{"formula": "Cs-K-Mg-Sn compound CsK3Mg2Sn2", "sg": "Pm, no. 6", "xc": "r²SCAN shifted to the HSE06 gap", "theoretical absorption onset energy minus bandgap [eV]": 0.36, "direct-transition absorption onset at α = 10 × 10⁴ cm⁻¹ [eV]": 1.47, "α at 589 nm (direct transitions only) [per μm]": 57, "maximum theoretical PV efficiency for a 0.5-micrometer-thick absorber (direct absorption only) [%]": 10.1}
{"formula": "EuSbO2I", "sg": "Cmcm, no. 63", "xc": "r²SCAN shifted to the HSE06 gap", "theoretical absorption onset energy minus bandgap [eV]": 0.08, "direct-transition absorption onset at α = 10 × 10⁴ cm⁻¹ [eV]": 2.67, "α at 589 nm (direct transitions only) [per μm]": 0.00, "maximum theoretical PV efficiency for a 0.5-micrometer-thick absorber (direct absorption only) [%]": 16.8}
{"formula": "UCs2I4Cl2", "sg": "C2/m, no. 12", "xc": "r²SCAN+U shifted to the HSE06 gap", "theoretical absorption onset energy minus bandgap [eV]": 0.22, "direct-transition absorption onset at α = 10 × 10⁴ cm⁻¹ [eV]": 4.35, "α at 589 nm (direct transitions only) [per μm]": 0.00, "maximum theoretical PV efficiency for a 0.5-micrometer-thick absorber (direct absorption only) [%]": 5.6}
{"formula": "rubidium barium cadmium phosphide (Rb2BaCdP2)", "sg": "Pmc2_1, no. 26", "xc": "r²SCAN+rVV10 shifted to the HSE06 gap", "theoretical absorption onset energy minus bandgap [eV]": 0.36, "direct-transition absorption onset at α = 10 × 10⁴ cm⁻¹ [eV]": 2.11, "α at 589 nm (direct transitions only) [per μm]": 9.8, "maximum theoretical PV efficiency for a 0.5-micrometer-thick absorber (direct absorption only) [%]": 18.6}
{"formula": "Ag2PS3", "sg": "P2_12_12_1, no. 19", "xc": "r²SCAN shifted to the HSE06 gap", "theoretical absorption onset energy minus bandgap [eV]": 0.29, "direct-transition absorption onset at α = 10 × 10⁴ cm⁻¹ [eV]": 3.34, "α at 589 nm (direct transitions only) [per μm]": 0.00, "maximum theoretical PV efficiency for a 0.5-micrometer-thick absorber (direct absorption only) [%]": 6.1}
{"formula": "Cs2HgBrCl3", "sg": "Immm", "xc": "r²SCAN+rVV10 shifted to the HSE06 gap", "theoretical absorption onset energy minus bandgap [eV]": 1.48, "direct-transition absorption onset at α = 10 × 10⁴ cm⁻¹ [eV]": 3.68, "α at 589 nm (direct transitions only) [per μm]": 0.00, "maximum theoretical PV efficiency for a 0.5-micrometer-thick absorber (direct absorption only) [%]": 0.5}
{"formula": "sodium bismuth tin sulfide (NaBiSnS3)", "sg": "P2_1/m, no. 11", "xc": "r²SCAN shifted to the HSE06 gap with spin–orbit coupling", "theoretical absorption onset energy minus bandgap [eV]": 0.14, "direct-transition absorption onset at α = 10 × 10⁴ cm⁻¹ [eV]": 2.01, "α at 589 nm (direct transitions only) [per μm]": 12, "maximum theoretical PV efficiency for a 0.5-micrometer-thick absorber (direct absorption only) [%]": 26.8}
{"formula": "magnesium chromium sulfide (MgCr2S4)", "sg": "P-3m1, no. 164", "xc": "r²SCAN+rVV10 shifted to the HSE06 gap", "theoretical absorption onset energy minus bandgap [eV]": 0.88, "direct-transition absorption onset at α = 10 × 10⁴ cm⁻¹ [eV]": 2.51, "α at 589 nm (direct transitions only) [per μm]": 0.00, "maximum theoretical PV efficiency for a 0.5-micrometer-thick absorber (direct absorption only) [%]": 8.2}
{"formula": "magnesium chromium oxide (Mg3Cr2O8)", "sg": "C222_1, no. 20", "xc": "r²SCAN+U shifted to the HSE06 gap", "theoretical absorption onset energy minus bandgap [eV]": 0.00, "direct-transition absorption onset at α = 10 × 10⁴ cm⁻¹ [eV]": 2.14, "α at 589 nm (direct transitions only) [per μm]": 0.00, "maximum theoretical PV efficiency for a 0.5-micrometer-thick absorber (direct absorption only) [%]": 15.6}
{"formula": "cesium thallium molybdenum bromide (CsTlMoBr6)", "sg": "P-31c, no. 163", "xc": "r²SCAN+U+rVV10 shifted to the HSE06 gap", "theoretical absorption onset energy minus bandgap [eV]": 0.39, "direct-transition absorption onset at α = 10 × 10⁴ cm⁻¹ [eV]": 1.51, "α at 589 nm (direct transitions only) [per μm]": 3.2, "maximum theoretical PV efficiency for a 0.5-micrometer-thick absorber (direct absorption only) [%]": 20.1}
{"formula": "Ni2Mn3SbP6O24", "sg": "P1, no. 1", "xc": "r²SCAN+U shifted to the HSE06 gap", "theoretical absorption onset energy minus bandgap [eV]": 0.20, "direct-transition absorption onset at α = 10 × 10⁴ cm⁻¹ [eV]": 3.23, "α at 589 nm (direct transitions only) [per μm]": 0.00, "maximum theoretical PV efficiency for a 0.5-micrometer-thick absorber (direct absorption only) [%]": 6.0}
{"formula": "AlS", "sg": "Imm2", "xc": "r²SCAN shifted to the HSE06 gap", "theoretical absorption onset energy minus bandgap [eV]": 0.84, "direct-transition absorption onset at α = 10 × 10⁴ cm⁻¹ [eV]": 3.64, "α at 589 nm (direct transitions only) [per μm]": 0.00, "maximum theoretical PV efficiency for a 0.5-micrometer-thick absorber (direct absorption only) [%]": 2.5}
{"formula": "lanthanum tin iodide (La2SnI2)", "sg": "P-3m1, no. 164", "xc": "r²SCAN+rVV10 shifted to the HSE06 gap", "theoretical absorption onset energy minus bandgap [eV]": 0.24, "direct-transition absorption onset at α = 10 × 10⁴ cm⁻¹ [eV]": 0.77, "α at 589 nm (direct transitions only) [per μm]": 19, "maximum theoretical PV efficiency for a 0.5-micrometer-thick absorber (direct absorption only) [%]": 9.5}
{"formula": "AgGdSeS", "sg": "P2_1, no. 4", "xc": "r²SCAN shifted to the HSE06 gap", "theoretical absorption onset energy minus bandgap [eV]": 0.52, "direct-transition absorption onset at α = 10 × 10⁴ cm⁻¹ [eV]": 2.88, "α at 589 nm (direct transitions only) [per μm]": 0.054, "maximum theoretical PV efficiency for a 0.5-micrometer-thick absorber (direct absorption only) [%]": 10.7}
{"formula": "Dy2CBrCl", "sg": "P3m1, no. 156", "xc": "r²SCAN+rVV10 shifted to the HSE06 gap", "remark": "4f levels left out", "theoretical absorption onset energy minus bandgap [eV]": 0.06, "direct-transition absorption onset at α = 10 × 10⁴ cm⁻¹ [eV]": 1.59, "α at 589 nm (direct transitions only) [per μm]": 19, "maximum theoretical PV efficiency for a 0.5-micrometer-thick absorber (direct absorption only) [%]": 30.1}
{"formula": "cobalt tantalum telluride (CoTaTe2)", "sg": "P3m1, no. 156", "xc": "r²SCAN+rVV10 shifted to the HSE06 gap", "theoretical absorption onset energy minus bandgap [eV]": 0.29, "direct-transition absorption onset at α = 10 × 10⁴ cm⁻¹ [eV]": 1.13, "α at 589 nm (direct transitions only) [per μm]": 25, "maximum theoretical PV efficiency for a 0.5-micrometer-thick absorber (direct absorption only) [%]": 22.1}
{"formula": "C12H10O2PbS2", "sg": "P2_1/c, no. 14", "xc": "r²SCAN+rVV10 shifted to the HSE06 gap", "theoretical absorption onset energy minus bandgap [eV]": 0.48, "direct-transition absorption onset at α = 10 × 10⁴ cm⁻¹ [eV]": 3.38, "α at 589 nm (direct transitions only) [per μm]": 0.00, "maximum theoretical PV efficiency for a 0.5-micrometer-thick absorber (direct absorption only) [%]": 11.6}
{"formula": "LaYCrN4", "sg": "P21/m", "xc": "r²SCAN shifted to the HSE06 gap", "theoretical absorption onset energy minus bandgap [eV]": 0.43, "direct-transition absorption onset at α = 10 × 10⁴ cm⁻¹ [eV]": 3.10, "α at 589 nm (direct transitions only) [per μm]": 0.00, "maximum theoretical PV efficiency for a 0.5-micrometer-thick absorber (direct absorption only) [%]": 7.2}
{"formula": "VEuSrO2Br2", "sg": "I4mm, no. 107", "xc": "r²SCAN+U shifted to the HSE06 gap", "theoretical absorption onset energy minus bandgap [eV]": 0.62, "direct-transition absorption onset at α = 10 × 10⁴ cm⁻¹ [eV]": 3.90, "α at 589 nm (direct transitions only) [per μm]": 0.00, "maximum theoretical PV efficiency for a 0.5-micrometer-thick absorber (direct absorption only) [%]": 7.9}
{"formula": "potassium uranium selenide (K5USe5)", "sg": "C2/m, no. 12", "xc": "r²SCAN+rVV10 shifted to the HSE06 gap", "theoretical absorption onset energy minus bandgap [eV]": 0.04, "direct-transition absorption onset at α = 10 × 10⁴ cm⁻¹ [eV]": 2.23, "α at 589 nm (direct transitions only) [per μm]": 3.0, "maximum theoretical PV efficiency for a 0.5-micrometer-thick absorber (direct absorption only) [%]": 20.9}
{"formula": "PuSmN2Br", "sg": "P2_1/m, no. 11", "xc": "r²SCAN shifted to the HSE06 gap", "remark": "4f levels left out", "theoretical absorption onset energy minus bandgap [eV]": 0.14, "direct-transition absorption onset at α = 10 × 10⁴ cm⁻¹ [eV]": 1.84, "α at 589 nm (direct transitions only) [per μm]": 23, "maximum theoretical PV efficiency for a 0.5-micrometer-thick absorber (direct absorption only) [%]": 24.4}
{"formula": "cesium sodium cerium sulfide (CsNaCeS3)", "sg": "P2_1/m, no. 11", "xc": "r²SCAN+rVV10 shifted to the HSE06 gap", "theoretical absorption onset energy minus bandgap [eV]": 0.24, "direct-transition absorption onset at α = 10 × 10⁴ cm⁻¹ [eV]": 2.63, "α at 589 nm (direct transitions only) [per μm]": 0.00, "maximum theoretical PV efficiency for a 0.5-micrometer-thick absorber (direct absorption only) [%]": 11.4}
{"formula": "cesium gold bromide (CsAuBr6)", "sg": "P-1, no. 2", "xc": "r²SCAN+rVV10 shifted to the HSE06 gap", "theoretical absorption onset energy minus bandgap [eV]": 0.30, "direct-transition absorption onset at α = 10 × 10⁴ cm⁻¹ [eV]": 2.60, "α at 589 nm (direct transitions only) [per μm]": 0.00, "maximum theoretical PV efficiency for a 0.5-micrometer-thick absorber (direct absorption only) [%]": 12.7}
{"formula": "Nb2SiTe4", "sg": "P-1, no. 2", "xc": "r²SCAN+rVV10 shifted to the HSE06 gap", "theoretical absorption onset energy minus bandgap [eV]": 0.28, "direct-transition absorption onset at α = 10 × 10⁴ cm⁻¹ [eV]": 1.21, "α at 589 nm (direct transitions only) [per μm]": 28, "maximum theoretical PV efficiency for a 0.5-micrometer-thick absorber (direct absorption only) [%]": 7.3}
{"formula": "InI2Br", "sg": "P1, no. 1", "xc": "r²SCAN+rVV10 shifted to the HSE06 gap", "theoretical absorption onset energy minus bandgap [eV]": 0.24, "direct-transition absorption onset at α = 10 × 10⁴ cm⁻¹ [eV]": 3.17, "α at 589 nm (direct transitions only) [per μm]": 0.00, "maximum theoretical PV efficiency for a 0.5-micrometer-thick absorber (direct absorption only) [%]": 5.8}
{"formula": "TlKGeS3", "sg": "C2/m, no. 12", "xc": "r²SCAN+rVV10 shifted to the HSE06 gap", "theoretical absorption onset energy minus bandgap [eV]": 0.55, "direct-transition absorption onset at α = 10 × 10⁴ cm⁻¹ [eV]": 3.24, "α at 589 nm (direct transitions only) [per μm]": 0.00, "maximum theoretical PV efficiency for a 0.5-micrometer-thick absorber (direct absorption only) [%]": 4.0}
{"formula": "praseodymium scandium sulfide (PrSc3S6)", "sg": "P2_1/m, no. 11", "xc": "r²SCAN shifted to the HSE06 gap", "remark": "4f levels left out", "theoretical absorption onset energy minus bandgap [eV]": 0.70, "direct-transition absorption onset at α = 10 × 10⁴ cm⁻¹ [eV]": 3.09, "α at 589 nm (direct transitions only) [per μm]": 0.90, "maximum theoretical PV efficiency for a 0.5-micrometer-thick absorber (direct absorption only) [%]": 14.6}
{"formula": "SrYbH2Cl2", "sg": "P4mm", "xc": "r²SCAN shifted to the HSE06 gap", "theoretical absorption onset energy minus bandgap [eV]": 0.05, "direct-transition absorption onset at α = 10 × 10⁴ cm⁻¹ [eV]": 3.64, "α at 589 nm (direct transitions only) [per μm]": 0.00, "maximum theoretical PV efficiency for a 0.5-micrometer-thick absorber (direct absorption only) [%]": 8.5}
{"formula": "Sr4HgSn2", "sg": "R-3m", "xc": "r²SCAN shifted to the HSE06 gap with spin–orbit coupling", "theoretical absorption onset energy minus bandgap [eV]": 0.52, "direct-transition absorption onset at α = 10 × 10⁴ cm⁻¹ [eV]": 1.02, "α at 589 nm (direct transitions only) [per μm]": 67, "maximum theoretical PV efficiency for a 0.5-micrometer-thick absorber (direct absorption only) [%]": 3.4}
{"formula": "Cs4AgBr2Cl", "sg": "P2/m", "xc": "r²SCAN+rVV10 shifted to the HSE06 gap", "theoretical absorption onset energy minus bandgap [eV]": 0.10, "direct-transition absorption onset at α = 10 × 10⁴ cm⁻¹ [eV]": 2.77, "α at 589 nm (direct transitions only) [per μm]": 0.00, "maximum theoretical PV efficiency for a 0.5-micrometer-thick absorber (direct absorption only) [%]": 8.1}
{"formula": "barium iron selenide (BaFe2Se3)", "sg": "Pmc2_1, no. 26", "xc": "r²SCAN+rVV10 shifted to the HSE06 gap", "theoretical absorption onset energy minus bandgap [eV]": 0.01, "direct-transition absorption onset at α = 10 × 10⁴ cm⁻¹ [eV]": 2.09, "α at 589 nm (direct transitions only) [per μm]": 13, "maximum theoretical PV efficiency for a 0.5-micrometer-thick absorber (direct absorption only) [%]": 22.1}
{"formula": "FeON", "sg": "I4/mmm, no. 139", "xc": "r²SCAN shifted to the HSE06 gap", "theoretical absorption onset energy minus bandgap [eV]": 0.29, "direct-transition absorption onset at α = 10 × 10⁴ cm⁻¹ [eV]": 1.87, "maximum theoretical PV efficiency for a 0.5-micrometer-thick absorber (direct absorption only) [%]": 22.4}